With SevenNet-l3i5 (machine-learned potential), we obtain for monoclinic Y6AlGaN8 (space group #12) a unit cell volume of 429.2 Å³, a number of formula units Z of 2 and a volume per atom of 13.41 Å³.
Calculations on tetragonal CeB5 (space group #123) with GGA-PBE yield a unit cell volume of 133.0 Å³ and a number of atoms in the cell of 12.
With r²SCAN, we obtain for cubic NbCoSi (space group #216) a unit cell volume of 175.6 Å³ and a number of formula units Z of 4.
With r²SCAN, we obtain for tetragonal CaNi2Ge2 (space group #139) a unit cell volume of 163.6 Å³, a number of formula units Z of 2 and a volume per atom of 16.36 Å³.
With MACE-MPA-0 (machine-learned potential), we obtain for orthorhombic Ca2PdO3 (space group #71) a unit cell volume of 161.5 Å³, a number of formula units Z of 2 and a volume per atom of 13.46 Å³.
Calculations on hexagonal Sc2Ru2AsP (space group #174) with GGA-PBEsol yield a unit cell volume (18 atoms) of 274.5 Å³ and a volume per atom of 15.25 Å³.
Calculations on TiMoS4 (space group P-6m2) with DFT-LDA yield a unit cell volume (Z = 1) of 103.5 Å³.
With r²SCAN, we obtain for cubic LiTl (space group #227) a unit cell volume (16 atoms) of 348.8 Å³.
With HSE12s, we obtain for trigonal GeSiC (space group #164) a unit cell volume of 87.37 Å³ and a number of formula units Z of 2.
Calculations on monoclinic Mo2Se3S4 (space group #5) with r2SCAN+rVV10 yield a unit cell volume (Z = 4) of 834.8 Å³ and a volume per atom of 23.19 Å³.
Calculations on monoclinic Lu4Cu3AuO12 (space group #6) with r²SCAN yield a unit cell volume of 238.0 Å³ and a number of atoms in the cell of 20.
Calculations on trigonal Zr2Ta (space group #156) with GGA-PBEsol yield a unit cell volume of 244.0 Å³, a number of atoms in the cell of 12 and a volume per atom of 20.33 Å³.
Calculations on tetragonal Ti4C (space group #141) with SOGGA yield a unit cell volume (20 atoms) of 277.9 Å³ and a volume per atom of 13.90 Å³.
With r2SCAN+rVV10, we obtain for rhombohedral P4O6S4 (space group #161) a unit cell volume (hexagonal axes) of 1629 Å³ and a number of atoms in the cell of 84.
With PET-OMat-S+D3(BJ) (machine-learned potential), we obtain for rhombohedral Be2Cd2HgSe5 (space group #160) a unit cell volume (hexagonal axes) of 711.4 Å³ and a number of atoms in the cell of 30.
Calculations on monoclinic Ti4V3 (space group #11) with r²SCAN yield a unit cell volume (14 atoms) of 227.1 Å³ and a volume per atom of 16.22 Å³.
With r²SCAN, we obtain for orthorhombic ScIrB4 (space group #55) a unit cell volume (24 atoms) of 229.4 Å³.
With r²SCAN, we obtain for cubic LaScNi4 (space group #216) a unit cell volume (Z = 4) of 356.6 Å³ and a volume per atom of 14.86 Å³.
Calculations on triclinic CuBe3GaTe5 (space group #1) with r²SCAN yield a unit cell volume of 244.0 Å³ and a number of atoms in the cell of 10.
Calculations on Li2Mg2Te3 (space group Immm) with GGA-PBE yield a unit cell volume of 411.2 Å³ and a number of atoms in the cell of 14.
Calculations on Sn (space group Ia-3) with MACE-MPA-0 (machine-learned potential) yield a unit cell volume of 523.1 Å³ and a number of atoms in the cell of 16.
With HSEsol, we obtain for beta-SeCl4 a unit cell volume (80 atoms) of 2464 Å³ and a volume per atom of 30.80 Å³.
Calculations on Mg2IrPt (space group Fm-3m) with r²SCAN yield a unit cell volume (Z = 4) of 239.2 Å³ and a volume per atom of 14.95 Å³.
With r²SCAN, we obtain for α-quartz-type BeF2 a unit cell volume of 97.47 Å³ and a number of formula units Z of 3.